Calculated properties

crystal & method & remark & result & measured \\
\hline
film of tetragonal Ag$_{2}$BaGeS$_{4}$ (110) on rhombohedral Al$_{2}$O$_{3}$ (0001) & r2SCAN+rVV10 & - & W$_{sep}$ 0.90 J m-2; minimum distance across the interface d$_{min}$ 2.26 angstrom; interfacial dipole shift 1.06 eV & - \\
film of cubic CaO (100) on hexagonal ZnO (10$\bar{1}$0) & r2SCAN+rVV10 & - & W$_{sep}$ 1.28 J m-2; minimum distance across the interface d$_{min}$ 2.02 angstrom; interfacial dipole shift -1.86 eV & - \\
film of hexagonal Mo$_{2}$GaC (0001) on orthorhombic InGaN$_{2}$ (100) [wurtzite (11-20)] & r2SCAN+rVV10 & this method failed a lab check: work of separation & W$_{sep}$ 3.39 J m-2 & - \\
film of tetragonal Ta$_{2}$Si (101) on ilmenite-type CaSnO$_{3}$ (01$\bar{1}$2) & r2SCAN+rVV10 & this method failed a lab check: work of separation & W$_{sep}$ 2.23 J m-2 & - \\
Ni(001) on MgO(110) (rock salt structure) & r2SCAN+rVV10 & this method failed a lab check: a work of adhesion's change between two substrates & W$_{sep}$ 2.37 J m-2; W$_{ad}$ (capped at 2γ_metal) 2.37 J m-2; Young contact angle θ$_{Y}$ 101 deg & Ni on MgO: work of adhesion 0.788 J/m² (liquid metal, sessile drop) \\
film of tetragonal BaO$_{2}$ (110) on hexagonal BN (0001) & r2SCAN+rVV10 & - & W$_{sep}$ 0.41 J m-2; minimum distance across the interface d$_{min}$ 3.12 angstrom; interfacial dipole shift -0.06 eV & - \\
film of cubic ScPtSb (110) on cubic GaP (110) & r2SCAN+rVV10 & - & W$_{sep}$ 1.30 J m-2; minimum distance across the interface d$_{min}$ 2.42 angstrom; interfacial dipole shift -0.533 eV & - \\
film of tetragonal ZrO$_{2}$ (100) on tetragonal Ba$_{4}$Sb$_{2}$O (001), lattice match 2 & r2SCAN+rVV10 & - & W$_{sep}$ 1.23 J m-2; minimum distance across the interface d$_{min}$ 2.64 angstrom; interfacial dipole shift -0.297 eV & - \\
Im-3m Nb(110) on Cmc21 Al4CO4(110), fit 2 & r2SCAN+rVV10 & this method failed a lab check: work of separation & W$_{sep}$ 1.45 J m-2 & - \\
film of α-Pt$_{2}$Si (100) on hexagonal SrAs (10$\bar{1}$0) & r2SCAN+rVV10 & this method failed a lab check: work of separation & W$_{sep}$ 2.05 J m-2 & - \\
film of hexagonal WN (0001) on hexagonal Si$_{3}$N$_{4}$ (0001) & r2SCAN+rVV10 & this method failed a lab check: work of separation & W$_{sep}$ 4.07 J m-2 & - \\
film of tetragonal TiAl (001) on tetragonal MnGa (001) & r2SCAN+rVV10 & - & W$_{sep}$ 5.12 J m-2; minimum distance across the interface d$_{min}$ 2.80 angstrom; contact potential difference (CPD) -0.0756 eV & - \\